First-principles data

## LiCuF4 (Cmc2_1, no. 36)
r²SCAN results
conventional cell volume (Z = 4): 275.3 Å³

## Ga2AlB2As5 (R3m, no. 160)
r²SCAN results
unit cell volume (hexagonal axes): 572.5 Å³
number of atoms in the cell: 30

## Ga6P5As (Cm, no. 8)
r²SCAN results
conventional cell volume (Z = 2): 495.4 Å³

## Gd(OH)S (Pnma, no. 62)
r²SCAN results
unit cell volume (16 atoms): 227.8 Å³
volume per atom: 14.24 Å³

## Ga5SiTe4 (I4/m, no. 87)
GGA-PBEsol results
cell volume (Z = 2): 491.5 Å³
volume per atom: 24.57 Å³

## Zr3TiSe8 (R-3m, no. 166)
r²SCAN+D3(BJ) results
unit cell volume (hexagonal axes, 36 atoms): 912.6 Å³

## Sn2Sb2Te5 (P-3m1)
r²SCAN+rVV10 results
volume of the conventional unit cell: 290.6 Å³
number of atoms in the cell: 9
volume per atom: 32.29 Å³

## K2MgPbI6 (Fm-3m)
HSE results
volume of the conventional unit cell (Z = 4): 1784 Å³